Computed values

- monoclinic SiP<sub>2</sub>O<sub>7</sub>, holes in the valence band: r2SCAN+SOC (remark: The holes are so heavy that they may hop rather than move in bands, which the calculation assumes) 300 K Seebeck coefficient when doped to 1e+18 carriers per cubic centimeter 726 μV K⁻¹, 300 K Seebeck coefficient when doped to 1e+19 carriers per cubic centimeter 528 μV K⁻¹, 300 K Seebeck coefficient when doped to 1e+20 carriers per cubic centimeter 331 μV K⁻¹, 300 K Seebeck coefficient when doped to 1e+21 carriers per cubic centimeter 149 μV K⁻¹
- olivine-type CaMnSiO<sub>4</sub>, at a temperature of 600 K: r2SCAN+U cubic force at classical thermal amplitudes (% of harmonic) 20, % of heat-carrying phonon scattering from 4ph processes 12, off-diagonal contribution to lattice thermal conductivity in percent 22
- rhombohedral CsK<sub>2</sub>Au<sub>3</sub>Bi<sub>2</sub> in R-3m: HSE06 hybrid DFT calculated band gap 1.38 eV
- orthorhombic Na<sub>3</sub>AgO<sub>2</sub> in Ibam: r2SCAN meta-GGA average phonon frequency of the Na atoms 208 1/cm, average phonon frequency of the Ag atoms 124 1/cm, average phonon frequency of the O atoms 332 1/cm
- wurtzite AlN in P6<sub>3</sub>mc, (N<sub>i</sub> + Sc<sub>Al</sub>) complex: PBE0 (+2/+1) charge transition level above the VBM 0.93 eV, (+1/0) charge transition level above the VBM 2.13 eV, (0/−1) charge transition level above the VBM 2.98 eV, (−1/−3) charge transition level above the VBM 5.30 eV
- monoclinic Tl<sub>3</sub>NdSm<sub>2</sub>S<sub>6</sub> in C2/m: r2SCAN+rVV10 hole effective mass perpendicular to the ab plane 0.22 mₑ, b-axis hole effective mass 0.52 mₑ, effective mass of holes in the a direction 0.52 mₑ
- Heusler ScPt<sub>2</sub>Al: r2SCAN meta-GGA (remark: has imaginary modes; without LO-TO splitting) top zone-centre optical mode 281 1/cm
- La2Co2Si in R-3m, neutral La vacancy, 35-atom cell: r2SCAN meta-GGA average nearest-neighbor outward relaxation at the defect site -0.026 angstrom, maximum change in position of a host atom 0.421 angstrom
- monoclinic YScGe<sub>2</sub>O<sub>7</sub> in C2: r2SCAN meta-GGA vibrational frequency with the highest IR intensity 725 1/cm, highest infrared intensity among the vibrational modes 1647 km/mol, infrared intensity sum 8867 km/mol, highest polar LO phonon frequency 945 1/cm
- Lu3Co in Pnma: r2SCAN meta-GGA closest Lu–Co contact distance 2.57 angstrom
- triclinic C<sub>22</sub>H<sub>19</sub>NOSe in P1: r2SCAN+rVV10 VB1–VB2 splitting 0.44 eV
- Na3Bi2VSe6 in C2/m: r2SCAN+rVV10 shifted to the HSE06 gap n<sub>∞</sub> 3.00, high-frequency dielectric constant 8.97, real part of the complex refractive index at 589 nm 2.77, long-wavelength birefringence 0.721, birefringence value (Δn) at λ = 589 nm 0.800, direct absorption onset at α = 1 μm⁻¹ 1.46 eV
- AlB2-type MgB2 in P6/mmm: r2SCAN+SOC (remark: The undoped crystal's own electrons and holes change the coefficient by 10 μV/K or more up to 10²¹ per cm³ at 300 K, up to 10²¹ at 600 K and up to 10²¹ at 900 K, and the second set's often at heavier doping and lower temperature too. Those values hang on the overlap, and on giving electrons and holes the same relaxation time. r2SCAN can close a real gap. HSE06 gives these bands no gap) thermoelectric power of the undoped crystal at 300 K 3 μV K⁻¹, thermoelectric power of the undoped crystal at 600 K 5 μV K⁻¹, thermoelectric power of the undoped crystal at 900 K 8 μV K⁻¹
- tetragonal Ba<sub>2</sub>Pt<sub>4</sub>Sn<sub>3</sub>As in P-4m2: r2SCAN meta-GGA σ<sub>abs</sub>/V for a small spherical nanoparticle in water at λ = 400–700 nm 28 μm²/μm³, σ<sub>abs</sub>/V for a small spherical nanoparticle in water at λ = 700–1350 nm 5.2 μm²/μm³
- tetragonal HgZn<sub>2</sub>STe<sub>2</sub> in I-4m2: DFT-LDA (remark: doubtful: the gap is so narrow that the bands may be crossed or inverted) calculated band gap 0.04 eV
- monoclinic Cd<sub>4</sub>GeSe<sub>6</sub> in Cc: r2SCAN+rVV10 shifted to the HSE06 gap refractive index at 4° from [001] at a wavelength of 589 nm 2.82, index of refraction along b at a wavelength of 589 nm 2.83, refractive index n for 589 nm light polarised nearly normal to the b–c plane 2.87
- orthorhombic Nd<sub>2</sub>Cu<sub>2</sub>Cd in Cmmm: r2SCAN meta-GGA second-highest principal plasma energy divided by the highest 0.91, flat-surface solar absorptance 37 %, daylight transmittance at a film thickness of 10 nm 37 %, Q<sub>LSP</sub> (−ε′/ε″) at 633 nm 0.52, reflectance at 633 nm 60 %, reflectance contrast between polarisations at 633 nm 4 points
- monoclinic Tl<sub>2</sub>HBr<sub>3</sub> in C2/c: r2SCAN+rVV10 average electron effective mass 0.47 mₑ
- tetragonal BaRuP in P4/nmm: r2SCAN+rVV10 B<sub>0</sub> 41 GPa
- SrCN<sub>2</sub>(01-12) (R-3m) covered by TiN(100) (Fm-3m): r2SCAN+rVV10 (remark: this method failed a lab check: work of separation) interfacial work of separation 0.60 J/m^2
- orthorhombic Gd<sub>2</sub>Ni<sub>3</sub>Si<sub>5</sub> in Ibam: r2SCAN meta-GGA Fermi-level DOS projected onto Gd 5d orbitals (per eV per Gd atom) 0.28, Fermi-level DOS projected onto Gd 4f orbitals (per eV per Gd atom) 0.035, Fermi-level DOS projected onto Ni 3d orbitals (per eV per Ni atom) 0.26, Fermi-level DOS projected onto Si 3p orbitals (per eV per Si atom) 0.16
- tetragonal Sr<sub>2</sub>CaRh<sub>4</sub>As<sub>3</sub> in P-4m2: r2SCAN meta-GGA Rh 4d electron count per atom (filled states) 8.6, centre of gravity of the occupied Rh 4d states with respect to the Fermi energy -2.41 eV, As 4s electron count per atom (filled states) 1.6, centre of gravity of the occupied As 4s states with respect to the Fermi energy -11.64 eV, As 4p electron count per atom (filled states) 3.9, centre of gravity of the occupied As 4p states with respect to the Fermi energy -3.87 eV
- tetragonal FeVAsO<sub>6</sub> in P4<sub>2</sub>nm, at a temperature of 600 K: r2SCAN+U a-axis lattice thermal conductivity 6.1 W/mK, κ<sub>L</sub> along b 6.1 W/mK, phonon thermal conductivity parallel to c 7.1 W/mK
- Na2C6O4Br2·4H2O in P-1, holes: HSE06+SOC 600 K Seebeck coefficient when doped to 1e+18 carriers per cubic centimeter 721 μV K⁻¹, 600 K Seebeck coefficient when doped to 1e+19 carriers per cubic centimeter 522 μV K⁻¹, 600 K Seebeck coefficient when doped to 1e+20 carriers per cubic centimeter 323 μV K⁻¹, 600 K Seebeck coefficient when doped to 1e+21 carriers per cubic centimeter 115 μV K⁻¹